Computed values

## Ia-3 Sc2O3(100) on Ibam Ba2ZnSb2(010)
r2SCAN+rVV10 results
interface separation energy: 1.06 J/m2
smallest cross-interface atomic separation: 2.33 angstrom
interface dipole Δ: -0.377 eV

## BaMgF4(010) (Cmc2_1)/WSe2(0001) (P6_3/mmc)
r2SCAN+rVV10 results
interface separation energy: 0.300 J/m2
smallest cross-interface atomic separation: 3.06 angstrom
interface dipole Δ: 0.100 eV

## YSi2(101) (I4_1/amd)/Tb2O2Te(102) (I4/mmm)
r2SCAN+rVV10 results
remark: this method failed a lab check: work of separation
interface separation energy: 1.20 J/m2

## SrHfO3(010) (Pnma)/MgGeP2(001) (I-42d)
r2SCAN+rVV10 results
interface separation energy: 1.28 J/m2
smallest cross-interface atomic separation: 1.99 angstrom
interface dipole Δ: -1.29 eV

## NiAl(110)/molybdenum disilicide-type MoSi2(101)
r2SCAN+rVV10 results
work of interfacial separation per unit area: 3.56 J/m2
adhesion energy W_ad (capped at twice the metal's surface energy): 3.56 J/m2
contact angle: 38 degrees
equilibrium interface separation d_eq: 1.76 angstrom

## ScAl3(110) (Pm-3m)/W5Si3(110) (I4/mcm)
r2SCAN+rVV10 results
interface separation energy: 3.34 J/m2
smallest cross-interface atomic separation: 2.44 angstrom
contact potential: -0.61 eV

## CsCl(110) (Pm-3m)/BeS(100) (F-43m), coincidence cell 2
r2SCAN+rVV10 results
interface separation energy: 0.642 J/m2
smallest cross-interface atomic separation: 1.99 angstrom
interface dipole Δ: -1.14 eV

## bilayer of TaCo2Te2
r2SCAN+rVV10 results
remark: this method failed a lab check: work of separation
separation work: 0.377 J/m2

## CuAu(101)/TiO2(001) (anatase type)
r2SCAN+rVV10 results
remark: this method failed a lab check: a work of adhesion's change between two substrates
work of interfacial separation per unit area: 0.84 J/m2
adhesion energy W_ad (capped at twice the metal's surface energy): 0.84 J/m2
contact angle: 114 degrees

## Pm-3m TmTl(111) on Fm-3m Li2S(111)
r2SCAN+rVV10 results
remark: this method failed a lab check: work of separation
interface separation energy: 0.83 J/m2

## LuMg(100) (Pm-3m)/ZrSi2(010) (Cmcm)
r2SCAN+rVV10 results
interface separation energy: 4.19 J/m2
smallest cross-interface atomic separation: 2.87 angstrom
contact potential: -2.22 eV

## Y2BiO2(101) (I4/mmm)/CaAg(010) (Cmcm)
r2SCAN+rVV10 results
interface separation energy: 1.35 J/m2
smallest cross-interface atomic separation: 2.24 angstrom
contact potential: 1.09 eV

## RbHoS2(10-14) (R-3m)/ZrSiO4(110) (I4_1/amd)
r2SCAN+rVV10 results
interface separation energy: 0.457 J/m2
smallest cross-interface atomic separation: 2.41 angstrom
interface dipole Δ: -0.907 eV

## P4/mmm CoPt(100) on P-3m1 Sb2Te(0001)
r2SCAN+rVV10 results
interface separation energy: 2.16 J/m2
smallest cross-interface atomic separation: 2.63 angstrom
contact potential: 0.39 eV

## PrB6(111) (Pm-3m)/AcOBr(001) (P4/nmm)
r2SCAN+rVV10 results
remark: this method failed a lab check: work of separation
interface separation energy: 0.300 J/m2

## Ibam SiS2(010) on Fd-3m Ge(100)
r2SCAN+rVV10 results
interface separation energy: 0.280 J/m2
smallest cross-interface atomic separation: 3.17 angstrom
interface dipole Δ: -0.359 eV